Computed values

r²SCAN+rVV10 predicts that Ag3Ga2InSe6 [I-4] has a heat capacity at 50 K and constant volume of 127 J/(mol K), a heat capacity at 100 K and constant volume of 215 J/(mol K), a heat capacity at 200 K and constant volume of 271 J/(mol K), a heat capacity at 298 K and constant volume of 286 J/(mol K), a heat capacity at 600 K and constant volume of 296 J/(mol K) and a heat capacity at 1000 K and constant volume of 298 J/(mol K).
PBEsol+DMFT predicts that delta′-NbN [P63/mmc] has an electronic specific heat coefficient Cel/T of 1.052 mJ/(mol K²). As measured, NbN (phase not stated) has a Sommerfeld coefficient of 2.6 mJ/(mol K²) (low-temperature specific heat).
r²SCAN+rVV10 predicts that AgAsCu2Te4 [I-42m] has a heat capacity at 50 K and constant volume of 92.0 J/(mol K), a heat capacity at 100 K and constant volume of 152.8 J/(mol K), a heat capacity at 200 K and constant volume of 185.6 J/(mol K), a heat capacity at 298 K and constant volume of 192.8 J/(mol K), a heat capacity at 600 K and constant volume of 197.6 J/(mol K) and a heat capacity at 1000 K and constant volume of 199.2 J/(mol K).
r²SCAN predicts that Nb4S8V [P63/mmc] has an E above hull of 0.0 meV atom⁻¹, a cohesive energy per atom of 5.53 eV atom⁻¹, a total DOS at the Fermi energy of 0.36 per eV per atom, a bare electronic specific heat coefficient γ of 11.2 mJ/(mol K²) and a calculated density of 4.76 g/cm³.